At the DFT-PBE level, orthorhombic Tl5RbCl5Br (Pmmm) shows a unit-cell volume of 432.2 Å³ and a number of formula units Z of 1. At the r²SCAN+U level, rhombohedral HgCrF6 (R-3) shows a unit-cell volume (hexagonal axes) of 324.7 Å³, a number of atoms in the cell of 24 and a volume per atom of 13.53 Å³. According to GFN1-xTB (tight binding), trigonal Ga3PAs2 (P3m1) has a unit-cell volume (Z = 1) of 140.8 Å³ and a volume per atom of 23.47 Å³. At the MACE-MPA-0 (machine-learned potential) level, orthorhombic HfTi5Ga2O2 (Amm2) shows a unit-cell volume of 281.2 Å³ and a number of formula units Z of 2. According to AM05, SrAu3Ag2 (P6/mmm) has a unit-cell volume of 123.9 Å³, a number of formula units Z of 1 and a volume per atom of 20.64 Å³. According to DFT-PBEsol, high tridymite (SiO2) has a unit-cell volume of 208.7 Å³, a number of atoms in the cell of 12 and a volume per atom of 17.39 Å³. According to DFT-PBEsol, orthorhombic Pd2B (Pnnm) has a unit-cell volume (Z = 2) of 74.46 Å³ and a volume per atom of 12.41 Å³. At the AM05 level, tetragonal SnHfO2S (P4/mmm) shows a unit-cell volume of 84.35 Å³ and a number of formula units Z of 1. According to rVV10, monoclinic NbV3O10 (Pm) has a unit-cell volume (14 atoms) of 182.8 Å³ and a volume per atom of 13.06 Å³. According to r²SCAN+D3(BJ), orthorhombic Li2BiSbS2Cl4 (Amm2) (remark: doubtful: two programs disagree under rev-vdW-DF2) has a unit-cell volume of 428.1 Å³ and a number of atoms in the cell of 20. According to MACE-MPA-0 (machine-learned potential), orthorhombic ordered CdS0.5Se0.5 (Pmn2_1) has a unit-cell volume (8 atoms) of 225.5 Å³. At the CHGNet 0.3.0 (machine-learned potential) level, Li2Zn2PAs (R3m) shows a unit-cell volume (hexagonal axes, 18 atoms) of 303.0 Å³.